First-principles data

| compound | symmetry | case | functional | remark | result |
|---|---|---|---|---|---|
| Ti₅Hf | Immm | - | r2SCAN meta-GGA | - | C44 59.0 GPa; C55 58.5 GPa; C66 58.5 GPa |
| CaAl2S4 | R-3m | +3% shear strain between [1-100] and [0001] | HSE06+D3 | - | lowest Γ-point phonon frequency excluding acoustic modes (imaginary reported as negative) 52.23 cm-1 |
| Pnma Cr3C2(001) on Fm-3m CeO2(110) | - | - | r2SCAN+rVV10 with HSE06 band edges | this method failed a lab check: a barrier's change between two metals on one substrate | n-SBH 0.73 eV; p-SBH 2.75 eV |
| C₂₄H₃₀Dy₂O₁₈P₆ | P1̄ | - | r2SCAN+rVV10 shifted to the HSE06 gap | - | RI (long-wavelength limit) 1.70; electronic contribution to the dielectric constant 2.88; real part of the complex refractive index at 589 nm 1.73; birefringence in the long-wavelength limit 0.180; Δn(589 nm) 0.203; V-number 32 |
| Zn₂HgRb₂Se₄ | C2/m | - | r2SCAN+rVV10 | - | nearest-neighbour bond length d(Zn–Se) 2.43 angstrom; nearest-neighbour bond length d(Hg–Se) 2.77 angstrom; nearest-neighbour bond length d(Rb–Se) 3.48 angstrom |
| Al₂GaIn₂Sb₅ | Imm2 | - | PET-OMat-S (machine-learned potential) | - | lowest Γ-point phonon frequency excluding acoustic modes (imaginary reported as negative) 37.94 cm-1 |
| Te₂SO₇ | Pmn2₁ | C at the O position, Wyck. 2a, frac. coords. 0 0.36 0.78 | r2SCAN+rVV10 with HSE06 band edges | The perfect crystal gains by a distortion that a defect or a carrier set off in another calculation, so it is probably unstable at 0 K, and these numbers are for the undistorted form | charge-state transition level (1+/2+) referenced to the VBM 2.04 eV; charge-state transition level (1+/2+) under the CBM 2.41 eV; charge-state transition level (0/1+) referenced to the VBM 2.11 eV; charge-state transition level (0/1+) under the CBM 2.34 eV; charge-state transition level (1-/0) referenced to the VBM 2.18 eV; charge-state transition level (1-/0) under the CBM 2.27 eV |
| AuRh₂Hf₂(100) surface | P4/mbm | 11.0 Å thick film | HSE06 hybrid DFT | doubtful | density of electronic states g(E) within roughly 0.2 eV on either side of the Fermi level 0.408 states/eV per atom |
| Li₂SnO₆H₆ | P2₁/c | - | r2SCAN meta-GGA | - | C44 28.7 GPa; C55 34.1 GPa; C66 19.3 GPa; C15 -1.3 GPa; C25 -0.6 GPa; C35 -3.1 GPa |
| TlScSSe | P6̄m2 | - | HSE06 hybrid DFT | - | calculated smallest direct gap 2.379 eV |
| GaZn₂Hf₂ | Cmmm | - | r2SCAN meta-GGA | - | Re ε_r at 633 nm wavelength 2.4; imaginary dielectric function ε_2(633 nm) 20 |
| Na2CuP2O7 | C2/c | - | r2SCAN meta-GGA | - | nearest-neighbour bond length d(P–O) 1.50 angstrom; nearest-neighbour bond length d(Cu–O) 1.91 angstrom; nearest-neighbour bond length d(Na–O) 2.30 angstrom |
| CrMnS₄ | P3̄m1 | 2:2 superlattice | HLE17 | - | density of electronic states g(E) within roughly 0.4 eV on either side of the Fermi level 0.411 states/eV per atom; spin polarization near the Fermi level 65.72 %; largest local magnetic moment (spin contribution) 3.360 Bohr magnetons |
| Ga₂InN₃ | Cc | - | r2SCAN meta-GGA | - | hole effective mass at 4° from the normal to the ab plane 0.68 m0; hole effective mass m_h* at 4° from [100] 1.2 m0; hole effective mass along the b axis 1.6 m0 |
| Zr2Ni7 | C2/m | (110) surface, ending in Ni over 2 Ni | r2SCAN meta-GGA | - | E_vac − E_F 4.8 eV |
| TiZr₂Mg₃N₆ | C2/m | - | r2SCAN shifted to the HSE06 gap | - | RI (long-wavelength limit) 2.78; electronic contribution to the dielectric constant 7.73; real part of the complex refractive index at 589 nm 3.06; birefringence in the long-wavelength limit 0.279; Δn(589 nm) 0.379; photon energy hν at the 1 per micron onset of direct absorption 2.85 eV |